Simulation summary

Task: estimate the r²SCAN result for ScCuSrSe3 (Pnma).
Answer: hole mass (along b) 0.34 m_e, hole mass (along c) 1.8 m_e and hole mass (along a) 3.5 m_e

Task: estimate the HSE06 result for TiSn2 (I4/mcm).
Answer: energy of formation -0.22 eV per atom